Computed values

[r2SCAN+D3(BJ)] Hf2Sn3Te10 (P-3m1, trigonal): unit cell volume (Z = 1) = 481.3 Å³, volume per atom = 32.09 Å³
[HSE06] LiB3O5 (P1, triclinic): conventional cell volume (Z = 1) = 72.72 Å³, volume per atom = 8.080 Å³